r2SCAN+rVV10 run on C₇H₅ClO₃ [P2₁/c] finished: mean atoms-in-molecules (AIM) charge on C = 0.33 e, mean atoms-in-molecules (AIM) charge on H = 0.32 e, mean atoms-in-molecules (AIM) charge on O = -1.23 e, mean atoms-in-molecules (AIM) charge on Cl = -0.23 e